Simulation summary

Task: estimate the DFT (r2SCAN) result for Rb$_{2}$LiIrI$_{4}$Br$_{2}$ in No. 12.
Answer: volume of the conventional unit cell 714.0 Å³ and number of formula units Z 2

Task: estimate the DFT (r2SCAN) result for Fe$_{2}$Ni$_{3}$Al$_{3}$ in No. 38 (remark: doubtful).
Answer: volume of the conventional unit cell (16 atoms) 188.4 Å³

Task: estimate the vdW-DF3-opt1 result for Sc$_{2}$Pt$_{6}$B in No. 225.
Answer: volume of the conventional unit cell 542.5 Å³ and number of atoms in the cell 36

Q: What does r²SCAN+SOC give for Na$_{2}$BaSnBr$_{6}$ in No. 146?
A: The volume of the conventional unit cell (hexagonal axes, Z = 3) is 1033 Å³.